First-principles data

At the r²SCAN level, GaAlPN in Pmm2 shows a conventional cell volume of 60.50 Å³ and a number of atoms in the cell of 4.
According to r2SCAN+U, K$_2$Co$_3$AcF$_{12}$ in R$\bar{3}$ has a unit cell volume (hexagonal axes, Z = 3) of 811.6 Å³.
According to r²SCAN, Mn in Pm$\bar{3}$n has a cell volume (8 atoms) of 83.93 Å³ and a volume per atom of 10.49 Å³.
At the PBE level, Sn$_5$S$_3$Te$_2$ in I4/mmm shows a unit cell volume (20 atoms) of 575.2 Å³.
According to PBEsol, SrAgO$_2$ in P4/mmm (remark: doubtful: it relaxed to a cell whose proportions differ from the given one's by over 8%) has a unit cell volume of 58.06 Å³ and a number of formula units Z of 1.
According to r2SCAN+U, SrHgNiF$_6$ in P$\bar{3}$1c has a cell volume V (18 atoms) of 279.9 Å³ and a volume per atom of 15.55 Å³.
At the r²SCAN level, Cu2POF5 in Imm2 (remark: doubtful: it relaxed to a cell whose proportions differ from the given one's by over 8%) shows a volume of the unit cell (Z = 2) of 246.5 Å³.
At the rev-vdW-DF2 level, alpha-N in Pa-3 shows a unit cell volume of 166.6 Å³ and a number of atoms in the cell of 8.
According to PBE+U, K3CrF7 in P4/mbm has a conventional cell volume of 366.5 Å³ and a number of atoms in the cell of 22.
At the r²SCAN level, Cu2Al3AsSe4 in I-4m2 shows a unit cell volume of 436.8 Å³, a number of formula units Z of 2 and a volume per atom of 21.84 Å³.
According to r²SCAN, CsIr2As2 in I4/mmm has a unit-cell volume of 241.0 Å³, a number of formula units Z of 2 and a volume per atom of 24.10 Å³.
According to PBE, TlCuS$_2$ in Pna2$_1$ has a unit-cell volume (16 atoms) of 369.1 Å³.
According to vdW-DF-cx, hexagonal Sb2Te in P-3m1 has a conventional cell volume of 279.5 Å³ and a number of atoms in the cell of 9.
According to PBE, Zr$_3$CN$_2$ in Immm has a cell volume V of 149.5 Å³, a number of formula units Z of 2 and a volume per atom of 12.46 Å³.
At the HSE06+D3(BJ) level, ZrPt$_2$Se$_4$Te$_2$ in P3m1 shows a unit cell volume (9 atoms) of 196.9 Å³ and a volume per atom of 21.88 Å³.
According to PBE, Ba$_3$Mg$_2$HgB$_3$O$_9$F$_3$ in R3 has a cell volume (hexagonal axes) of 923.4 Å³, a number of atoms in the cell of 63 and a volume per atom of 14.66 Å³.
At the PBE+D3(BJ) level, ZrVSe$_2$Te$_2$ in Pm shows a unit-cell volume of 142.9 Å³ and a number of formula units Z of 1.
At the EAM (force field) level, WTi$_2$Pt in P4/mmm shows a unit-cell volume (4 atoms) of 66.57 Å³.
At the PET-MAD-S 1.6 (machine-learned potential) level, Mg$_5$ZnP$_2$BiAs in Amm2 shows a unit cell volume of 480.9 Å³ and a number of atoms in the cell of 20.
At the r²SCAN level, TiVSi2 in R-3m shows a unit cell volume (hexagonal axes, Z = 3) of 184.8 Å³ and a volume per atom of 15.40 Å³.
According to PBE, NbMoN$_2$ in P3m1 has a unit cell volume of 83.98 Å³ and a number of formula units Z of 2.
According to PBEsol, Cr$_2$MoWN$_4$ in P2/m has a volume of the conventional unit cell (8 atoms) of 71.30 Å³.
At the MACE-MPA-0 (machine-learned potential) level, MnTe in Cmcm (remark: doubtful: it relaxed to a cell whose proportions differ from the given one's by over 8%) shows a unit-cell volume of 191.4 Å³ and a number of formula units Z of 4.
At the PET-OMat-S+D3(BJ) (machine-learned potential) level, CuGaSe2 in Ibam shows a cell volume V of 327.3 Å³ and a number of formula units Z of 4.
At the HSE06 level, rock-salt HfN in Fm$\bar{3}$m shows a volume of the unit cell of 92.42 Å³ and a number of atoms in the cell of 8.
According to r²SCAN, Rh$_5$Ir$_4$B in P$\bar{6}$m2 has a unit cell volume (10 atoms) of 132.2 Å³ and a volume per atom of 13.22 Å³.
According to PBEsol, monoclinic Nb$_6$C$_5$ has a unit cell volume (22 atoms) of 261.7 Å³.
According to PET-OMAD-S+D3(BJ) (machine-learned potential), P$_4$S$_5$ in P2$_1$ has a unit cell volume (18 atoms) of 365.7 Å³.
At the LDA level, Sc$_2$Zn$_2$O$_5$ in P$\bar{3}$m1 shows a volume of the conventional unit cell (Z = 1) of 97.45 Å³ and a volume per atom of 10.83 Å³.
According to r²SCAN, Rb$_2$PbPdF$_6$ in Fm$\bar{3}$m has a unit cell volume of 752.4 Å³, a number of atoms in the cell of 40 and a volume per atom of 18.81 Å³.
At the r²SCAN level, rhombohedral LaFeO$_3$ (remark: doubtful) shows a volume of the unit cell (hexagonal axes, Z = 6) of 366.5 Å³.
According to PBEsol, Ta$_2$Au in C2/m has a unit cell volume (Z = 4) of 209.0 Å³ and a volume per atom of 17.42 Å³.